Calculated properties

We ran r2SCAN on CdBeO2 (I-42d) (at 600 K) and found that its frequency at 50% cumulative lattice thermal conductivity is 56 cm⁻¹ and its frequency at 90% cumulative lattice thermal conductivity is 428 cm⁻¹. When hexagonal Al2SrP2 (P63/mmc) (at 300 kelvin) is calculated with r2SCAN, the frequency at 50% cumulative lattice thermal conductivity is 75 cm⁻¹ and the frequency at 90% cumulative lattice thermal conductivity is 199 cm⁻¹. We ran r²SCAN+rVV10 on NbO2I (Pnma) (at 300 K) and found that its frequency at 50% cumulative lattice thermal conductivity is 62 cm⁻¹ and its frequency at 90% cumulative lattice thermal conductivity is 298 cm⁻¹. When CaFe2O4-type Ho2BaO4 (at 600 kelvin) is calculated with r2SCAN, the frequency at 50% cumulative lattice thermal conductivity is 57 cm⁻¹ and the frequency at 90% cumulative lattice thermal conductivity is 136 cm⁻¹. We ran r²SCAN+rVV10 on black P (Cmce) (at 600 kelvin) and found that its frequency at 50% cumulative lattice thermal conductivity is 97 cm⁻¹ and its frequency at 90% cumulative lattice thermal conductivity is 215 cm⁻¹. When BaCu2O4 (I41/a) (at 600 K) is calculated with r2SCAN, the frequency at 50% cumulative lattice thermal conductivity is 53 cm⁻¹ and the frequency at 90% cumulative lattice thermal conductivity is 171 cm⁻¹. We ran r²SCAN+U on trigonal CrDyTeO6 (P-31c) (at 300 kelvin) and found that its frequency at 50% cumulative lattice thermal conductivity is 71 cm⁻¹ and its frequency at 90% cumulative lattice thermal conductivity is 238 cm⁻¹. We ran r2SCAN on CaSnF6 (R-3) (at 300 K) and found that its frequency at 50% cumulative lattice thermal conductivity is 49 cm⁻¹ and its frequency at 90% cumulative lattice thermal conductivity is 279 cm⁻¹. We ran r2SCAN on orthorhombic RhBa4SbO8 (Cmmm) (at 300 kelvin) and found that its frequency at 50% cumulative lattice thermal conductivity is 52 cm⁻¹ and its frequency at 90% cumulative lattice thermal conductivity is 211 cm⁻¹. When Mn2CrVSe6 (R3) (at 600 K) is calculated with r2SCAN, the frequency at 50% cumulative lattice thermal conductivity is 53 cm⁻¹ and the frequency at 90% cumulative lattice thermal conductivity is 113 cm⁻¹. When half-Heusler BiNiY (F-43m) (at 300 kelvin) is calculated with r2SCAN, the frequency at 50% cumulative lattice thermal conductivity is 67 cm⁻¹ and the frequency at 90% cumulative lattice thermal conductivity is 97 cm⁻¹. When monoclinic AlGa2Te3 (C2/m) (at 600 kelvin) is calculated with r²SCAN+rVV10, the frequency at 50% cumulative lattice thermal conductivity is 35 cm⁻¹ and the frequency at 90% cumulative lattice thermal conductivity is 77 cm⁻¹. We ran r²SCAN+U on MgV4O10 (P-1) (at 300 K) and found that its frequency at 50% cumulative lattice thermal conductivity is 70 cm⁻¹ and its frequency at 90% cumulative lattice thermal conductivity is 177 cm⁻¹. We ran r2SCAN on orthorhombic MgTe2O5 (Pbcn) (at 600 kelvin) and found that its frequency at 50% cumulative lattice thermal conductivity is 44 cm⁻¹ and its frequency at 90% cumulative lattice thermal conductivity is 224 cm⁻¹. We ran r2SCAN on Sr3Y(BO3)3 (R-3) (at 300 K) and found that its frequency at 50% cumulative lattice thermal conductivity is 44 cm⁻¹ and its frequency at 90% cumulative lattice thermal conductivity is 209 cm⁻¹. We ran r²SCAN+rVV10 on tetragonal VTe (P4/nmm) (at 300 kelvin) and found that its frequency at 50% cumulative lattice thermal conductivity is 47 cm⁻¹ and its frequency at 90% cumulative lattice thermal conductivity is 211 cm⁻¹.